Q: What does derived from a search for surface states (r2SCAN) give for protoenstatite (magnesium metasilicate)?
A: The surface-to-bulk band gap ratio (semilocal DFT) is 89 %.